Computed values

hybrid DFT (HSE06) run on Pb3Sn3SeS5 [Cm], biaxially strained by +1.5% in the (100) plane, cell otherwise fixed finished: lowest zone-center optical phonon frequency (negative if imaginary) = 37.13 cm^-1
r²SCAN+rVV10 run on Fr2PdBi2 [Cmcm] finished: V_zz(Bi) = 54.6 ×10²¹ V/m², asymmetry parameter of the electric field gradient at Bi = 0.01, Bi NQCC (absolute value) = 557 MHz, highest Bi NQR frequency = 92.8 MHz
DFT (r2SCAN) run on Co4NiIr3 [C2/m] finished: second-order elastic constant C46 = -10.7 GPa
DFT (PBEsol) run on CsLaGe2O6 [P4/mmm] finished: E_f = -2.10 eV per atom
hybrid DFT (HSE06) run on Zr4NiCu [Cmmm] finished: E_f = -0.18 eV per atom
DFT (r2SCAN) run on Ga3AlN2P2 [Cm] finished: lowest zone-center optical phonon frequency (negative if imaginary) = 88.26 cm^-1
r²SCAN+rVV10 and r²SCAN run on Hf2Se3S3 [Pm] finished: Froehlich coupling parameter of the electron polaron = 0.711, electron polaron binding energy E_p = 19 meV, electron polaron mass = 0.59 mₑ, hole polaron coupling constant (Froehlich alpha) = 0.561, stabilisation energy of the hole polaron = 15 meV, polaronic hole mass = 0.54 mₑ
HSE12s run on CrAlCl6 [R-3] finished: lowest zone-center optical phonon frequency (negative if imaginary) = 123.2 cm^-1
DFT (r2SCAN) run on Nb2Mo4Si5 [Ibam] finished: cell volume per atom = 14.6 Å³ per atom
DFT (PBEsol) run on Si9C [R3m] (remark: without LO-TO splitting) finished: highest Γ-point phonon frequency = 724 cm^-1
DFT (r2SCAN) run on Zr2CuAl8 [P4/mmm] (remark: metallic, and in good metals electrons carry most of the heat) finished: ratio of bulk to shear moduli (K/G) = 1.77, P-wave velocity V_P = 6.70 km s⁻¹, S-wave velocity V_S = 3.80 km s⁻¹, average sound velocity = 4.22 km s⁻¹, T_D = 492 K, κ_min = 1.2 W/(m·K)
DFT (r2SCAN) run on Ti2TaIr [P42/mmc] finished: size of the spin moment per titanium atom with spin-orbit interaction included = 0.33 μ_B
DFT (r2SCAN) run on Ru6Si [Cmcm] finished: mass per unit volume = 11.40 g cm⁻³, signed distance to the hull of all other phases (positive above) = 32 meV/atom, cohesive energy = 6.22 eV per atom, Fermi-level density of states = 0.62 per eV per atom
DFT (r2SCAN) run on Rb2InBiI6 [R-3] finished: cell volume per atom = 48.6 Å³ per atom
DFT (r2SCAN) run on A15 V3Ga [Pm-3n] finished: total magnetic moment per atom = 0.00 μB per atom
PET-MAD-S 1.6 (machine-learned potential) run on Ca2MgSe3 [Immm] (remark: without LO-TO splitting) finished: highest Γ-point phonon frequency = 227 cm^-1
r²SCAN+rVV10 run on Co2B(101)/In(001) interface finished: interface separation energy = 2.52 J/m^2, smallest cross-interface atomic separation = 2.41 Å, work function difference (Co2B minus In) = 0.44 eV
r²SCAN+SOC run on Zn2TeSe [P-4m2], hole carriers finished: Seebeck coefficient at 600 K and a carrier concentration of 1e+18 cm⁻³ = 543 μV/K, Seebeck coefficient at 600 K and a carrier concentration of 1e+19 cm⁻³ = 350 μV/K, Seebeck coefficient at 600 K and a carrier concentration of 1e+20 cm⁻³ = 185 μV/K, Seebeck coefficient at 600 K and a carrier concentration of 1e+21 cm⁻³ = 72 μV/K
r²SCAN+U shifted to the HSE06 gap run on Cs2SrCo3F12 [C2/m] finished: refractive index in the long-wavelength limit = 1.60, high-frequency relative permittivity = 2.56, index of refraction at 589 nm = 1.58, birefringence in the long-wavelength limit = 0.093, birefringence (λ = 589 nm) = 0.135, energy at which direct absorption first reaches 1 per micrometre = 1.51 eV
r²SCAN+rVV10 run on LiMn3Se2S4 [P-3m1] finished: ρλ figure of merit along the worst transport axis = 56.5 ×10⁻¹⁶ Ω m², current spin polarization = 90 %
DFT (r2SCAN) run on Cu5(SeO3)4Cl2 [P2_1/c] finished: second-order elastic constant C46 = -0.7 GPa
DFT (r2SCAN) run on BaCu3Si [P4/nmm] finished: cell volume per atom = 19.0 Å³ per atom
r²SCAN with HSE06 band edges run on BaLa2ZnS5 [I4/mcm], Dy replacing La, in the growth limit that most favours this defect finished: defect formation energy E^f for a mid-gap Fermi level = 0.51 eV
DFT (r2SCAN) run on Sc2HfPd3 [Cmmm] finished: Hf NQCC (absolute value) = 383 MHz, highest Hf NQR frequency = 81.3 MHz